Calculations on SnCdCu2SeS3 in Cm, monoclinic with r2SCAN yield a mean atomic volume of 22 Å³ per atom.

With r2SCAN+U, we obtain for PuBa2K3O6 in C2/m, monoclinic a mean atomic volume of 19 Å³ per atom.

With r2SCAN, we obtain for a random alloy of Cu3Sb0.75As0.25S4 in I-42m, tetragonal (remark: The semilocal gap was 0.08 eV narrower at other k-points than at the end members' valleys, so the gap is too wide by about that) a mean atomic volume of 19 Å³ per atom.

With OFR2, we obtain for YFeSi in P4/nmm a mean atomic volume of 17 Å³ per atom.

With r2SCAN+rVV10, we obtain for SbBSe in R-3m, rhombohedral (+4.5% biaxial strain in the (0001) plane) a mean atomic volume of 20 Å³ per atom.

Calculations on ZrTi2C in C2/m, monoclinic with PBEsol yield a mean atomic volume of 15 Å³ per atom.

Calculations on InAl3SbAs3 in P3m1 (-3% biaxial strain in the (10-10) plane) with N12 yield a mean atomic volume of 24 Å³ per atom.

Calculations on HgPbSrO2ICl in Cm, monoclinic with MACE-MPA-0 (machine-learned potential) yield a mean atomic volume of 26 Å³ per atom.

With r2SCAN+rVV10, we obtain for CdAgKSe2 in Cmme, orthorhombic a mean atomic volume of 27 Å³ per atom.

With PET-OMat-S (machine-learned potential), we obtain for B4P3As in I-42m a mean atomic volume of 12 Å³ per atom.

With r2SCAN, we obtain for Co3SiH in Pm-3m, cubic a mean atomic volume of 9 Å³ per atom.

Calculations on GaTlIr2Fe2Hf2 in P-4m2, tetragonal with PBEsol yield a mean atomic volume of 15 Å³ per atom.

With r2SCAN, we obtain for In3Ti2Hf3 in P63/mcm, hexagonal a mean atomic volume of 21 Å³ per atom.

Calculations on GaZn2Hf3 in P4/mmm, tetragonal with PBEsol yield a mean atomic volume of 17 Å³ per atom.

With SOGGA, we obtain for ordered PbSi0.25Ge0.75 in Pmm2, orthorhombic (remark: doubtful: it relaxed to a cell whose proportions differ from the given one's by over 8%) a mean atomic volume of 29 Å³ per atom.

With r2SCAN+U, we obtain for CoZnF4 in C2/c, monoclinic a mean atomic volume of 11 Å³ per atom.